{"compound": "SrAg2Al", "space_group": "P63/mmc", "method": "r2SCAN meta-GGA", "cell volume (8 atoms) [Å³]": 197.0}
{"compound": "YFrSe2", "space_group": "R-3m, no. 166", "method": "r²SCAN+rVV10", "unit-cell volume (hexagonal axes) [Å³]": 393.2, "number of atoms in the cell": 12}
{"compound": "Zr2Mg3", "space_group": "R-3m, no. 166", "method": "r2SCAN meta-GGA", "unit-cell volume (hexagonal axes) [Å³]": 336.6, "number of formula units Z": 3, "volume per atom [Å³]": 22.44}
{"compound": "Ca2AsI", "space_group": "R-3m, no. 166", "method": "r²SCAN+rVV10", "unit-cell volume (hexagonal axes, Z = 3) [Å³]": 365.0}
{"compound": "δ-GeS2", "method": "r²SCAN+rVV10", "cell volume V [Å³]": 2298, "number of formula units Z": 32}
{"compound": "IrBaS2", "space_group": "Cmcm, no. 63", "method": "HSE06 hybrid DFT", "unit cell volume (16 atoms) [Å³]": 396.1, "volume per atom [Å³]": 24.76}
{"compound": "Ga5N4Sb", "space_group": "R3m", "method": "r²SCAN+rVV10", "volume of the unit cell (hexagonal axes, 30 atoms) [Å³]": 433.6}
{"compound": "Mo3W2", "space_group": "C2/m, no. 12", "method": "r2SCAN meta-GGA", "unit-cell volume [Å³]": 158.1, "number of formula units Z": 2, "volume per atom [Å³]": 15.81}
{"compound": "Pt3CdO6", "space_group": "Cmmm, no. 65", "method": "r2SCAN meta-GGA", "volume of the conventional unit cell (20 atoms) [Å³]": 234.8}
{"compound": "Hg3Cd2Be5Te10", "space_group": "C2", "method": "r²SCAN+rVV10", "volume of the unit cell [Å³]": 2218, "number of formula units Z": 4}
{"compound": "FeCu3K2S4", "space_group": "C222, no. 21", "method": "r2SCAN meta-GGA", "volume of the unit cell [Å³]": 388.0, "number of atoms in the cell": 20}
{"compound": "Ga3Al3P2Sb4", "space_group": "P3m1", "method": "DFT (PBEsol)", "volume of the conventional unit cell [Å³]": 311.5, "number of formula units Z": 1, "volume per atom [Å³]": 25.96}
{"compound": "GdTe2O5Cl", "space_group": "P4/nmm, no. 129", "method": "r²SCAN+rVV10", "unit cell volume [Å³]": 254.2, "number of atoms in the cell": 18, "volume per atom [Å³]": 14.12}
{"compound": "Y5LaCa2Te8", "space_group": "P4/mmm, no. 123", "method": "r²SCAN+rVV10", "cell volume (Z = 1) [Å³]": 481.3}
{"compound": "MoN", "space_group": "P63/mmc", "method": "HISS", "unit cell volume [Å³]": 77.36, "number of atoms in the cell": 8}
{"compound": "MoNbSe2Te2", "space_group": "P3m1, no. 156", "method": "PBE+D3(BJ)", "unit cell volume (Z = 1) [Å³]": 135.2, "volume per atom [Å³]": 22.53}